Simulation summary

## CdZr2 (space group I4/mmm, tetragonal)
r2SCAN results
cell volume V: 133.5 Å³
number of formula units Z: 2

## Nb3Rh (space group Fm-3m)
LDA results
cell volume V: 256.3 Å³
number of formula units Z: 4

## Ca2Li3PaS6 (space group C2/m, monoclinic)
r2SCAN results
cell volume V (24 atoms): 501.6 Å³

## BiSb5Te8 (space group Immm, orthorhombic)
HSE06 results
cell volume V (28 atoms): 937.8 Å³

## BeC2CaO6 (space group P-4, tetragonal)
HSE06 results
cell volume V (Z = 1): 140.5 Å³

## Al4Fe8Y (space group I4/mmm, tetragonal)
r2SCAN results
cell volume V (Z = 2): 364.3 Å³

## Cs2MgZnP2 (space group Ibam)
r²SCAN+rVV10 results
cell volume V: 649.7 Å³
number of formula units Z: 4

## IrOsSe4 (space group P2/m, monoclinic)
rVV10 results
cell volume V: 127.3 Å³
number of atoms in the cell: 6
volume per atom: 21.22 Å³

## C54-Si2Ti
AM05 results
cell volume V: 328.7 Å³
number of formula units Z: 8

## Ge5S3SnTe3 (space group Cm, monoclinic)
PET-OMat-S (machine-learned potential) results
cell volume V (24 atoms): 632.3 Å³

## C14GeSi (space group Imm2, orthorhombic)
PET-OMAD-S (machine-learned potential) results
cell volume V: 223.5 Å³
number of formula units Z: 2

## C2NbSiTi2 (space group P-6m2, hexagonal)
LDA results
cell volume V (12 atoms): 141.6 Å³

## As2O5 (space group P212121, orthorhombic)
r2SCAN results
cell volume V (28 atoms): 342.7 Å³

## In2AlP2Sb (space group I-4m2)
PBEsol results
cell volume V: 314.6 Å³
number of atoms in the cell: 12

## Ag2SiSnSr (space group I4mm, tetragonal)
HSE06 results
cell volume V: 229.6 Å³
number of atoms in the cell: 10

## AuBiTe2 (space group P3m1)
PBE results
cell volume V: 149.9 Å³
number of formula units Z: 1

## AgScP2Se6 (space group P-31c)
HSE06+D3 results
cell volume V (Z = 2): 457.8 Å³

## K2O (space group Pnma, orthorhombic)
r2SCAN results
cell volume V (Z = 4): 238.0 Å³

## CoS4Ti2 (space group Fd-3m, cubic)
r2SCAN results
cell volume V (56 atoms): 1011 Å³

## wurtzite AlSb (space group P63mc)
PET-OMat-S (machine-learned potential) results
cell volume V: 120.9 Å³
number of formula units Z: 2
volume per atom: 30.23 Å³

## CsRhS2 (space group R-3m, rhombohedral)
PBEsol results
cell volume V (hexagonal axes, 12 atoms): 258.9 Å³

## Al2InN4Y (space group Pmmm, orthorhombic)
PBEsol results
cell volume V (8 atoms): 90.33 Å³

## Ga2O6Sr3 (space group I4/mmm, tetragonal)
HISS results
cell volume V: 294.1 Å³
number of formula units Z: 2
volume per atom: 13.37 Å³

## Cs3MoO4 (space group Pnma, orthorhombic)
r²SCAN+U results
cell volume V (32 atoms): 771.5 Å³